Computed values

Nb4Au [#69] was studied in r²SCAN, where its single-crystal elastic constant C11 equals 218 GPa, its single-crystal elastic constant C12 equals 141 GPa, its single-crystal elastic constant C13 equals 154 GPa, its single-crystal elastic constant C22 equals 237 GPa, its single-crystal elastic constant C23 equals 149 GPa and its single-crystal elastic constant C33 equals 263 GPa. Within r2SCAN+rVV10 with HSE06 band edges, orthorhombic magnesium orthosilicate (010) on a cubic yttrium nitride (100) substrate is found to have a band offset VBM(Mg2SiO4) − VBM(YN) of -3.43 eV and a band offset CBM(Mg2SiO4) − CBM(YN) of 2.29 eV. Within r²SCAN, CsRbHfO3 [#15] is found to have a conduction-band effective mass of 0.44 m0. Within r²SCAN, TlSc4Se3 [P63/mmc] is found to have a volume of 21.6 Å³/atom. A neutral sulfur vacancy (site 1 of 4) in Cd5ZnS4Se2 [#156] (vs. pure elements, 36 atoms/cell) was studied in BLYP (remark: doubtful: it includes the strain energy of another functional's geometry), where its formation enthalpy equals 2.22 eV. ordered Rb1.5Na0.5CO3 [#164] was studied in HSE, where its calculated E_gap equals 5.13 eV. ordered Mg0.25Hg0.75S0.5Se0.5 [#160] was studied in TASK, where its DOS near EF (about ±0.2 eV) equals 0.357 states/eV per atom. Within r2SCAN+rVV10, a hexagonal magnesium(0001)/tetragonal iron palladium (001) stack, lattice match 3 is found to have a work of separation (WoS) of 2.96 J m⁻², a shortest film–substrate distance of 2.58 Å and a work function of Mg minus that of FePd of -0.797 eV. Within r2SCAN with HSE06 band edges, N on P's site in marcasite-type FeP2 [Pnnm] (in the growth that favours it most) is found to have a defect formation enthalpy with the Fermi energy at midgap of 2.90 eV. Within r²SCAN, MnCoSb [P4/nmm] is found to have a reflectance dip wavelength of 530 nm and a dip reflectance of 42 %. Within r²SCAN, RbAgC2 [#131] is found to have a volume of 26.9 Å³/atom. ScVFe2 [P4/mmm] was studied in r²SCAN, where its absorption cross section per particle volume (C_abs/V) for a small sphere immersed in water, 400 to 700 nm equals 15 μm²/μm³ and its absorption cross section per particle volume (C_abs/V) for a small sphere immersed in water, 700 to 1350 nm equals 5.3 μm²/μm³.